First-principles data

Q: What does DFT (r2SCAN) give for KRuO4 (space group I41/a)?
A: The √⟨u_c²⟩ of K at 298 K is 0.137 Å, the root mean square atomic displacement (K, ⊥ c, 298 K) is 0.147 Å, the √⟨u_c²⟩ of Ru at 298 K is 0.130 Å, the root mean square atomic displacement (Ru, ⊥ c, 298 K) is 0.124 Å, the √⟨u_c²⟩ of O at 298 K is 0.161 Å and the root mean square atomic displacement (O, ⊥ c, 298 K) is 0.164 Å.

Task: estimate the DFT (r2SCAN) result for CaPtGa₂ (space group Cmcm).
Answer: Ca a-axis RMS displacement at 298 K 0.100 Å, rms displacement of Ca along the b axis at 298 K 0.090 Å, √⟨u_c²⟩ of Ca at 298 K 0.110 Å, Pt a-axis RMS displacement at 298 K 0.079 Å, rms displacement of Pt along the b axis at 298 K 0.084 Å and √⟨u_c²⟩ of Pt at 298 K 0.093 Å

Task: estimate the r2SCAN+rVV10 result for RbBi₂Br₇ (space group P-1).
Answer: Br a-axis RMS displacement at 298 K 0.201 Å, rms displacement of Br along the b axis at 298 K 0.211 Å and √⟨u_c²⟩ of Br at 298 K 0.193 Å

Task: estimate the DFT (r2SCAN) result for Tb₃WO₆(BO₃) (space group P6₃).
Answer: √⟨u_c²⟩ of O at 298 K 0.082 Å and root mean square atomic displacement (O, ⊥ c, 298 K) 0.083 Å

Task: estimate the r2SCAN+U result for AgZnCrF6 (space group P-31c).
Answer: √⟨u_c²⟩ of Ag at 298 K 0.112 Å, root mean square atomic displacement (Ag, ⊥ c, 298 K) 0.133 Å, √⟨u_c²⟩ of Zn at 298 K 0.146 Å, root mean square atomic displacement (Zn, ⊥ c, 298 K) 0.101 Å, √⟨u_c²⟩ of Cr at 298 K 0.124 Å and root mean square atomic displacement (Cr, ⊥ c, 298 K) 0.096 Å

Task: estimate the DFT (r2SCAN) result for Cu₂FeSnS₄ (space group P-42m).
Answer: √⟨u_c²⟩ of S at 298 K 0.094 Å and root mean square atomic displacement (S, ⊥ c, 298 K) 0.098 Å

Q: What does DFT (r2SCAN) give for K₂TiO₃ (space group Cmcm)?
A: The K a-axis RMS displacement at 298 K is 0.123 Å, the rms displacement of K along the b axis at 298 K is 0.118 Å, the √⟨u_c²⟩ of K at 298 K is 0.150 Å, the Ti a-axis RMS displacement at 298 K is 0.094 Å, the rms displacement of Ti along the b axis at 298 K is 0.082 Å and the √⟨u_c²⟩ of Ti at 298 K is 0.074 Å.

Task: estimate the DFT (r2SCAN) result for Y(SeO₄)F (space group C2/m).
Answer: O a-axis RMS displacement at 298 K 0.113 Å, rms displacement of O along the b axis at 298 K 0.147 Å, √⟨u_c²⟩ of O at 298 K 0.103 Å, F a-axis RMS displacement at 298 K 0.088 Å, rms displacement of F along the b axis at 298 K 0.201 Å and √⟨u_c²⟩ of F at 298 K 0.090 Å